Task: estimate the DFT (r2SCAN) result for Sr<sub>2</sub>Zn<sub>2</sub>GeSi [No. 187].
Answer: (ρλ)_max (worst transport axis) 236 ×10⁻¹⁶ Ω m²

Q: What does hybrid DFT (HSE06) give for Li replacing Zn in Cu<sub>2</sub>ZnSnSe<sub>3</sub>S [No. 1]?
A: The ε(0/-) − E<sub>v</sub> is 0.03 eV and the E<sub>c</sub> − ε(0/-) is 0.87 eV.

Task: estimate the CHGNet 0.3.0+D3(BJ) (machine-learned potential) result for an ultrathin sheet of SnO<sub>2</sub> (tin(IV) oxide) [No. 164] (3 ML).
Answer: cleavage energy 0.4 J m-2

Task: estimate the hybrid DFT (HSE06) result for RbSbSeO<sub>6</sub> [No. 149].
Answer: theoretical band-gap energy 4.4 eV

Q: What does DFT (r2SCAN) give for Sc<sub>2</sub>SnO<sub>2</sub> [No. 139]?
A: The principal EFG component V<sub>zz</sub> at the Sc site is 2.79 ×10²¹ V/m², the Sc quadrupolar asymmetry parameter η<sub>Q</sub> is 0.00, the abs(C<sub>Q</sub>) for Sc is 14.9 MHz, the highest Sc NQR frequency is 3.18 MHz, the principal EFG component V<sub>zz</sub> at the Sn site is -32.1 ×10²¹ V/m² and the Sn quadrupolar asymmetry parameter η<sub>Q</sub> is 0.00.

Q: What does DFT (r2SCAN) give for Ni3Zn2B [C2/m]?
A: The cell volume per atom is 10 Å3/atom.

Task: estimate the r2SCAN+U result for Sr2CrTiO6 [C2/m].
Answer: electron effective mass along the b axis 0.50 m_e, electron effective mass m<sub>e</sub>* along the c direction 0.51 m_e and effective electron mass along a* 8.1 m_e

Task: estimate the hybrid DFT (HSE06) result for wurtzite Si<sub>0.5</sub>Ge<sub>0.5</sub> [No. 186] (under biaxial strain of -2.4% in the (0001) plane).
Answer: theoretical band-gap energy 0.9 eV
In the lab, Si0.5Ge0.5 (alloy, amorphous) shows an optical gap of 1.45 eV (film, hydrogenated a-Si,Ge:H, about 50 at.% Ge, glow discharge, Tauc plot).

Task: estimate the DFT (r2SCAN) result for the Hf<sub>2</sub>Pd/InAlAs<sub>2</sub> (001) interface.
Answer: interfacial energy σ 0.34 J m-2

Task: estimate the r2SCAN+rVV10 result for PaF<sub>5</sub> (protactinium(V) fluoride) [No. 87].
Answer: heat of formation -4.0 eV atom⁻¹

Q: What does DFT (r2SCAN) give for AgCu2PS4 [Pmn21]?
A: The largest electro-optic tensor element r<sub>ij</sub> is 2.13 pm/V, the largest product of the cubed refractive index and the Pockels coefficient is 48.8 pm/V and the max. EO figure of merit n³r/ε<sub>r</sub> (ε<sub>r</sub> parallel to the field) is 5.09 pm/V.

Q: What does TM give for CaSb<sub>2</sub>SnO<sub>6</sub> [No. 146] (remark: doubtful)?
A: The orientationally averaged effective hole mass (harmonic average) is 6.746 m_e.

Task: estimate the DFT (r2SCAN) result for a neutral Co vacancy in NbCoP [No. 62] (cobalt-rich environment).
Answer: defect formation energy (no ionic relaxation) 1.08 eV and change in total magnetic moment -2.4 μ_B

Q: What does DFT (r2SCAN) give for Sc<sub>2</sub>Ti<sub>3</sub>N<sub>4</sub> [No. 71] (spin-orbit: if heavy)?
A: The electrical resistivity of a square nanowire 8 nm wide at 300 K (r2SCAN, with any SOC correction) is 37.7 μΩ cm.

Task: estimate the DFT (r2SCAN) result for Zr3Ru2Pd [P4/mmm].
Answer: C11 288 GPa, C12 98.6 GPa, C13 143 GPa, C33 216 GPa, C44 56.8 GPa and C66 45.0 GPa

Task: estimate the r2SCAN+rVV10 result for La4RhTe3 [P2/c].
Answer: heat of formation -1.5 eV atom⁻¹